Calculated properties

Calculations on a (11-20) slab of Al2B3P4As in No. 160 (3.5-Å-thick slab) with LDA yield a surface ionisation energy of 5.54 eV.

Calculations on C12H18F4O6 in P21212 with r2SCAN+rVV10 yield a m*_DOS (electrons) of 15 m0, a N_c at 300 K of 1.5e+21 cm⁻³, an energy separation between the two lowest conduction bands of 0.00 eV, a hole eff. mass of 16 m0, a m*_DOS,h of 13 m0 and a hole effective density of states (Nv) at 300 K of 1.2e+21 cm⁻³.

With HSE06, we obtain for Ti3MoIn2 in No. 123 a calculated energy band gap of 0.00 eV.

With the study of adsorption in HSE06 (starting from r2SCAN's structures), we obtain for a (100) slab of Zr4CoCu in No. 124 an E_ad of H using HSE06 of -1.10 eV, an E_ads of OH (HSE06) of -2.142 eV and a HSE06 adsorption energy difference E_ads(H) − E_ads(OH) of 1.04 eV.

Calculations on KAlS3 in Cmc21 (on the lattice of KTlS3) with PBE0-1/3 yield a calculated direct band gap of 2.744 eV.

With r2SCAN with HSE06 band edges, we obtain for Zn on Mg's site in Mg4ZnO5 in C2/m (site 4i at 0.4 0 0.6, in the growth that favours it most) a formation energy in the 0 charge state with the Fermi level at the valence band maximum of 0.29 eV.

Calculations on Mn4CoPt15 in No. 123 with r2SCAN yield a saturation magnetization of 0.85 T and a Fermi-level spin polarization of 20 %.

With r2SCAN, we obtain for Ca2Ag3Sn2 in No. 12 a plasma energy of 3.81 eV, a square root of the mean-square Fermi velocity of 7.54 ×10⁵ m/s, a ρ_0λ product of 27.2 ×10⁻¹⁶ Ω m², a minimum unscreened plasma frequency of 2.65 eV, a maximum plasma frequency of 4.43 eV and a resistivity scaling figure of merit ρλ for the best axis of 20.3 ×10⁻¹⁶ Ω m².

Calculations on a (110) slab of Ta3W in No. 65 (terminated by 2 Ta over TaW and, on the other side, terminated by TaW over 2 Ta) with r2SCAN yield a mean surface energy γ of 3.15 J/m² and a mean direction-averaged surface stress (tensile positive) of 2.8 N/m.

With r2SCAN+rVV10, we obtain for PdSBr3 in No. 15 a S–S nearest-neighbor distance of 1.90 Å, a NN Pd–S separation of 2.40 Å and a NN Pd–Br separation of 2.42 Å.

Calculations on Ca2RhPt3Sn4 in No. 115 with r2SCAN yield an electron occupation of the 5p subshell per tin atom of 2.9 and an occupied Sn 5p band centre relative to E_F of -3.53 eV.

Calculations on Ca2SnGeTe4 in No. 6 (non-spin-polarized) with r2SCAN+rVV10 yield a formation energy from the elements of -1.02 eV per atom.